* AsSbSe₄ (space group P1̄): PET-OMAD-S+D3(BJ) (machine-learned potential) K_0 35 GPa
* Au₃La₂ (space group Cmcm): r²SCAN K_0 73 GPa
* BZr (space group Pnma): r²SCAN K_0 177 GPa
* SrNiPdSi (space group P-3m1): PET-OMat-S (machine-learned potential) K_0 71 GPa
* Ca₉Pd (space group P6₃/mcm): r²SCAN K_0 19 GPa
* BeCu₂Se₄Sn (space group Aem2): PET-OMat-S (machine-learned potential) K_0 57 GPa
* OSc₃Sn (space group Pm3̄m): r²SCAN K_0 108 GPa
* Ca₅In₂N₄ (space group Cmce): r²SCAN K_0 72 GPa